CuAu2Te4 (C2/m, monoclinic) by r²SCAN → CIELAB lightness 84, CIE a* 6, b* coordinate in CIELAB colour space 11, metric chroma C*ab 13
SrAg6Zn2 (P4/mmm) by r²SCAN → CIELAB lightness 93, CIE a* -1, b* coordinate in CIELAB colour space 3, metric chroma C*ab 3
YPt4Zn2Al (R-3m) by r²SCAN → CIELAB lightness 83, CIE a* -1, b* coordinate in CIELAB colour space 7, metric chroma C*ab 7
VMoRhIr (Pmmm, orthorhombic) by r²SCAN → CIELAB lightness 85, CIE a* -1, b* coordinate in CIELAB colour space 0.00, metric chroma C*ab 1
ordered Ta0.5Nb2.5Sn (P-4m2, tetragonal) by r²SCAN → CIELAB lightness 79, CIE a* 1, b* coordinate in CIELAB colour space 2, metric chroma C*ab 2
MgPd6Si4 (P-6m2) by r²SCAN → CIELAB lightness 75, CIE a* 3, b* coordinate in CIELAB colour space -3, metric chroma C*ab 4
BaIr2Al2 (P4/nmm, tetragonal) by r²SCAN → CIELAB lightness 78, CIE a* 2, b* coordinate in CIELAB colour space -2, metric chroma C*ab 3
CoPd5As (P4/mmm) by r²SCAN → CIELAB lightness 82, CIE a* -1, b* coordinate in CIELAB colour space 1, metric chroma C*ab 1
Sr2Ni2Ir (C2/c, monoclinic) by r²SCAN → CIELAB lightness 74, CIE a* 2, b* coordinate in CIELAB colour space 0.00, metric chroma C*ab 2
Zr2VIr3 (P6_3/mmc, hexagonal) by r²SCAN → CIELAB lightness 82, CIE a* 2, b* coordinate in CIELAB colour space 1, metric chroma C*ab 2
Ta2CSe2 (R-3m, rhombohedral) by r²SCAN+rVV10 → CIELAB lightness 64, CIE a* 9, b* coordinate in CIELAB colour space 2, metric chroma C*ab 9
Y4GaGeN (Cmcm, orthorhombic) by r²SCAN → CIELAB lightness 71, CIE a* 5, b* coordinate in CIELAB colour space 5, metric chroma C*ab 7
BaPd2InAl (P4/nmm) by r²SCAN → CIELAB lightness 86, CIE a* -4, b* coordinate in CIELAB colour space 16, metric chroma C*ab 17
Mg3Rh4Ge (P4/mmm, tetragonal) by r²SCAN → CIELAB lightness 79, CIE a* 0.00, b* coordinate in CIELAB colour space 5, metric chroma C*ab 5
NbNi2TeSe2 (P2_1/m, monoclinic) by r²SCAN+rVV10 → CIELAB lightness 70, CIE a* -1, b* coordinate in CIELAB colour space 0.00, metric chroma C*ab 1
Sr3Al2Si4 (C2/m) by r²SCAN → CIELAB lightness 74, CIE a* 0.00, b* coordinate in CIELAB colour space -1, metric chroma C*ab 1
Pd6Zn5Al (Immm, orthorhombic) by r²SCAN → CIELAB lightness 79, CIE a* 4, b* coordinate in CIELAB colour space 10, metric chroma C*ab 11
MoNi6Ga (P4/mmm, tetragonal) by r²SCAN → CIELAB lightness 85, CIE a* -1, b* coordinate in CIELAB colour space 2, metric chroma C*ab 3
SrHfBi2 (R-3m, rhombohedral) by r²SCAN+rVV10 → CIELAB lightness 66, CIE a* 8, b* coordinate in CIELAB colour space -4, metric chroma C*ab 9
Ti2PdPt (P4/mmm, tetragonal) by r²SCAN → CIELAB lightness 78, CIE a* 4, b* coordinate in CIELAB colour space 5, metric chroma C*ab 7
perovskite-type HoRh3B by r²SCAN → CIELAB lightness 78, CIE a* 3, b* coordinate in CIELAB colour space -7, metric chroma C*ab 8
Y3RuB7 (Cmcm, orthorhombic) by r²SCAN → CIELAB lightness 70, CIE a* -1, b* coordinate in CIELAB colour space 0.00, metric chroma C*ab 1
CaPdGa5 (P4/mmm, tetragonal) by r²SCAN → CIELAB lightness 88, CIE a* -3, b* coordinate in CIELAB colour space 5, metric chroma C*ab 6
Mo2Ni6Rh (C2/m, monoclinic) by r²SCAN → CIELAB lightness 87, CIE a* 0.00, b* coordinate in CIELAB colour space 0.00, metric chroma C*ab 0.00